Computed values

| crystal | symmetry | functional | result |
|---|---|---|---|
| RuCu3K2F12 | R-3m, #166 | r2SCAN+U | nearest neighbours (Cu–F) 1.90 Å; nearest neighbours (Ru–F) 1.92 Å; nearest neighbours (K–F) 2.83 Å |
| GaCa4N | Cmcm, #63 | r2SCAN+rVV10 | nearest neighbours (Ca–N) 2.30 Å; nearest neighbours (Ca–Ga) 3.25 Å |
| Mg4AgZn2 | R-3m | DFT (r2SCAN) | nearest neighbours (Mg–Zn) 2.76 Å; nearest neighbours (Mg–Ag) 2.84 Å |
| Al5Ca4Si6 | Cmc21, #36 | DFT (r2SCAN) | nearest neighbours (Si–Si) 2.41 Å; nearest neighbours (Al–Si) 2.46 Å; nearest neighbours (Ca–Si) 2.96 Å |
| AlGa2Ni4Zr | R-3m, #166 | DFT (r2SCAN) | nearest neighbours (Ni–Al) 2.33 Å; nearest neighbours (Ni–Ga) 2.38 Å; nearest neighbours (Zr–Ni) 2.73 Å |
| Li2Ti2(PO4)3 | Pbcn | r2SCAN+U | nearest neighbours (P–O) 1.52 Å; nearest neighbours (Li–O) 1.91 Å; nearest neighbours (Ti–O) 1.92 Å |
| cubic antiperovskite Sr3SiO | - | r2SCAN+rVV10 | nearest neighbours (Sr–O) 2.51 Å; nearest neighbours (Sr–Si) 3.55 Å |
| NiTcO5 | C2/c | r2SCAN+U | nearest neighbours (Tc–O) 1.71 Å; nearest neighbours (Ni–O) 1.90 Å |
| GaAuZr | P63mc, #186 | DFT (r2SCAN) | nearest neighbours (Au–Ga) 2.60 Å; nearest neighbours (Zr–Au) 2.83 Å |
| TiS2 | P63/mmc, #194 | r2SCAN+rVV10 | nearest neighbours (Ti–S) 2.42 Å |
| TlRb5S4 | Pmmn, #59 | r2SCAN+rVV10 | nearest neighbours (Tl–S) 2.58 Å; nearest neighbours (Rb–S) 3.24 Å |
| PdCa2As | P21/m, #11 | DFT (r2SCAN) | nearest neighbours (Pd–As) 2.63 Å; nearest neighbours (Ca–Pd) 2.97 Å |
| Al2YbGe2 | P-3m1, #164 | DFT (r2SCAN) | nearest neighbours (Al–Ge) 2.53 Å; nearest neighbours (Yb–Ge) 2.98 Å |
| Cs2K2HgAs2 | R-3m | r2SCAN+rVV10 | nearest neighbours (Hg–As) 2.48 Å; nearest neighbours (K–As) 3.52 Å; nearest neighbours (Cs–As) 3.64 Å |
| ZnNi4Y2Ge3 | P-4m2, #115 | DFT (r2SCAN) | nearest neighbours (Ni–Ge) 2.31 Å; nearest neighbours (Ni–Zn) 2.38 Å; nearest neighbours (Y–Ni) 3.07 Å |
| Ag6Mg5Sc | Immm, #71 | DFT (r2SCAN) | nearest neighbours (Mg–Ag) 2.86 Å; nearest neighbours (Sc–Ag) 2.89 Å |